According to r2SCAN meta-GGA, SnAg3Cl2F6 [C2/m] has a mean phonon frequency of 200 cm^-1, a Debye temperature ΘD based on the mean phonon frequency ⟨ω⟩ of 384 K, a largest gap in the phonon spectrum of 129 cm^-1, a zero-point energy (ZPE) of 37.3 meV per atom and a specific heat cv at 298 K of 0.429 kJ/(kg K).